First-principles data

Formula & Symmetry & Functional & Predicted Ce³⁺ 5d level position below the host CBM [eV] \\
\hline
CuCaSrLi2PN4 & P21 & r²SCAN+U, at the ground state's structure & 0.61 \\
Rb$_{3}$GdMgHfO$_{6}$ & P$\bar{6}$c2 & PBEsol, at the ground state's structure & 0.55 \\
BaSi$_{2}$O$_{2}$N$_{2}$ & P2$_{1}$/c & r²SCAN+U, at the ground state's structure & 1.14 \\
LaMgAlSiN$_{4}$ & P3$_{1}$ & r²SCAN+U, at the ground state's structure & 0.26 \\
LiGdOSe & P4/nmm & PBEsol, at the ground state's structure & 0.18 \\
Na$_{3}$YI$_{2}$Br$_{4}$ & P2$_{1}$/c & r²SCAN+U, at the ground state's structure & 1.06 \\
Ba$_{2}$Si$_{5}$N$_{8}$ & Pmn2$_{1}$ & PBEsol, at the ground state's structure & 0.99 \\
KNa2GdBr6 & R3 & r²SCAN+U, at the ground state's structure & 0.96 \\